Calculated properties

Formula	Theory	Result
P63/mmc Ru(10-10) on I4/mcm TlInSe2(110)	r²SCAN+rVV10	d_min (film–substrate) 2.41 Å
P63/mmc Mg(10-11) on P-3m1 Sm2O2Se(01-11)	r²SCAN+rVV10	d_min (film–substrate) 2.02 Å; interface dipole potential step ΔV 1.03 eV
VRh3 (100) (Pm-3m) deposited on InP (100) (F-43m)	r²SCAN+rVV10	d_min (film–substrate) 2.33 Å
Ta (110) (Im-3m) deposited on Al2O3 (100) (C2/m)	r²SCAN+rVV10	d_min (film–substrate) 2.30 Å; interface dipole potential step ΔV 1.85 eV